First-principles data

[r2SCAN] La₃Y₃Hg₃Mg₂Al (space group Imm2, No. 44): lowest optical phonon at the zone centre (negative if imaginary) = 32.65 cm⁻¹
[PBEsol] Ni₂Ga₂Sn (space group P3̄m1, No. 164), -1.5% biaxial strain in the (0001) plane: lowest optical phonon at the zone centre (negative if imaginary) = 106.5 cm⁻¹
[r2SCAN] chalcopyrite CuInS₂, +3% biaxial strain in the (001) plane, other dimensions held: lowest optical phonon at the zone centre (negative if imaginary) = 70.85 cm⁻¹
[HSE06] CaHOF (space group R3m, No. 160), +0.8% biaxial strain in the (0001) plane: lowest optical phonon at the zone centre (negative if imaginary) = 229.6 cm⁻¹
[r2SCAN] NaYRuH6 (space group F-43m), -2.4% biaxial strain in the (111) plane, other dimensions held: lowest optical phonon at the zone centre (negative if imaginary) = 178.1 cm⁻¹, mean electronic relative permittivity = 4.993, long-wavelength refractive index (mean over directions) = 2.235, birefringence (extraordinary less ordinary index) = -0.003
[PET-OMAD-S (machine-learned potential)] CaAl₂C₂ (space group P3̄m1, No. 164): lowest optical phonon at the zone centre (negative if imaginary) = 198.1 cm⁻¹
[PBEsol] In2GaSb3 (space group Cmc21): lowest optical phonon at the zone centre (negative if imaginary) = 27.45 cm⁻¹, mean lattice thermal conductivity at 300 K = 7.227 W/(m K), mean lattice thermal conductivity at 300 K with a single isotope of each element = 7.263 W/(m K)
[SevenNet-l3i5+D3(BJ) (machine-learned potential)] LiNbOsSn (space group F4̄3m, No. 216): lowest optical phonon at the zone centre (negative if imaginary) = 118.3 cm⁻¹
[r2SCAN+D4] NaCuC₂ (space group P4/mmm, No. 123): lowest optical phonon at the zone centre (negative if imaginary) = 100.3 cm⁻¹
[HSE06+D3] α-MgCl₂, +1.8% shear strain between [1-100] and [11-20]: lowest optical phonon at the zone centre (negative if imaginary) = 154.6 cm⁻¹
[PBEsol] RbNaZn₂As₂ (space group P3̄m1, No. 164): lowest optical phonon at the zone centre (negative if imaginary) = 45.70 cm⁻¹, mean lattice thermal conductivity at 300 K = 2.523 W/(m K), lattice thermal conductivity across the c axis at 300 K = 3.437 W/(m K), lattice thermal conductivity along the c axis at 300 K = 0.694 W/(m K), mean lattice thermal conductivity at 300 K with a single isotope of each element = 2.553 W/(m K)
[PBEsol] HfTi₃Ge₂C₆ (space group P3m1, No. 156): lowest optical phonon at the zone centre (negative if imaginary) = 38.69 cm⁻¹
[PBEsol] Cd₄HgS₃Te₂ (space group R3m, No. 160), +2.25% shear strain between [11-20] and [1-100]: lowest optical phonon at the zone centre (negative if imaginary) = 20.00 cm⁻¹
[PBEsol] OsAu5 (space group Cmmm): lowest optical phonon at the zone centre (negative if imaginary) = 76.78 cm⁻¹
[MACE-MPA-0 (machine-learned potential)] MgSnTeO₆ (space group P312, No. 149): lowest optical phonon at the zone centre (negative if imaginary) = 116.9 cm⁻¹
[SevenNet-l3i5 (machine-learned potential)] IrPtNi2Si2 (space group P4mm): lowest optical phonon at the zone centre (negative if imaginary) = 53.38 cm⁻¹